Computed values

* Ba3Sr12In in No. 123: r2SCAN energy above the convex hull 41 meV atom⁻¹, E_coh per atom 1.93 eV/atom, density of states at the Fermi level 0.35 per eV per atom, unrenormalized Sommerfeld coefficient γ_0 13.3 mJ/(mol K²), crystal density 3.03 g/cc
* CaPtAg in No. 63: r2SCAN energy above the convex hull 64 meV atom⁻¹, E_coh per atom 4.16 eV/atom, density of states at the Fermi level 0.30 per eV per atom, unrenormalized Sommerfeld coefficient γ_0 2.10 mJ/(mol K²), crystal density 9.15 g/cc, formation energy with SOC -0.581 eV/atom
* Sc3Nb2WC6 in No. 12: r2SCAN energy above the convex hull 0.0 meV atom⁻¹, E_coh per atom 7.22 eV/atom, density of states at the Fermi level 0.20 per eV per atom, unrenormalized Sommerfeld coefficient γ_0 5.6 mJ/(mol K²), crystal density 6.92 g/cc, formation energy with SOC -0.664 eV/atom
* TaNb4Ga3 in I4/mcm: r2SCAN energy above the convex hull 24 meV atom⁻¹, E_coh per atom 5.67 eV/atom, density of states at the Fermi level 0.57 per eV per atom, unrenormalized Sommerfeld coefficient γ_0 10.72 mJ/(mol K²), crystal density 9.40 g/cc, formation energy with SOC -0.398 eV/atom
* EuLu2Po4 in No. 10: r2SCAN+rVV10 energy above the convex hull 18 meV atom⁻¹, E_coh per atom 4.37 eV/atom, density of states at the Fermi level 0.05 per eV per atom, unrenormalized Sommerfeld coefficient γ_0 0.91 mJ/(mol K²), crystal density 8.72 g/cc, formation energy with SOC -1.202 eV/atom
* Ca2Mo2Si2C in No. 12: r2SCAN energy above the convex hull 79 meV atom⁻¹, E_coh per atom 4.97 eV/atom, density of states at the Fermi level 0.43 per eV per atom, unrenormalized Sommerfeld coefficient γ_0 7.14 mJ/(mol K²), crystal density 4.43 g/cc
* RaCrN2 in No. 64: r2SCAN energy above the convex hull 12 meV atom⁻¹, E_coh per atom 4.51 eV/atom, density of states at the Fermi level 0.17 per eV per atom, unrenormalized Sommerfeld coefficient γ_0 1.56 mJ/(mol K²), crystal density 7.40 g/cc, formation energy with SOC -0.878 eV/atom
* Ta2NbMo3 in No. 123: r2SCAN energy above the convex hull 2 meV atom⁻¹, E_coh per atom 6.72 eV/atom, density of states at the Fermi level 0.56 per eV per atom, unrenormalized Sommerfeld coefficient γ_0 7.92 mJ/(mol K²), crystal density 12.35 g/cc, formation energy with SOC -0.182 eV/atom
* Ca3Rh2Zn3 in No. 62: r2SCAN energy above the convex hull 4 meV atom⁻¹, E_coh per atom 3.15 eV/atom, density of states at the Fermi level 0.47 per eV per atom, unrenormalized Sommerfeld coefficient γ_0 8.88 mJ/(mol K²), crystal density 5.11 g/cc
* La2Cu3Ga4Ge in No. 115: r2SCAN energy above the convex hull 64 meV atom⁻¹, E_coh per atom 4.00 eV/atom, density of states at the Fermi level 0.36 per eV per atom, unrenormalized Sommerfeld coefficient γ_0 8.5 mJ/(mol K²), crystal density 7.29 g/cc
* MgAu7 in Fm-3m: r2SCAN energy above the convex hull 31 meV atom⁻¹, E_coh per atom 3.39 eV/atom, density of states at the Fermi level 0.32 per eV per atom, unrenormalized Sommerfeld coefficient γ_0 6.08 mJ/(mol K²), crystal density 16.69 g/cc, formation energy with SOC -0.183 eV/atom
* Zr3Pd4Si4 in No. 71: r2SCAN energy above the convex hull 9 meV atom⁻¹, E_coh per atom 5.68 eV/atom, density of states at the Fermi level 0.18 per eV per atom, unrenormalized Sommerfeld coefficient γ_0 4.6 mJ/(mol K²), crystal density 7.59 g/cc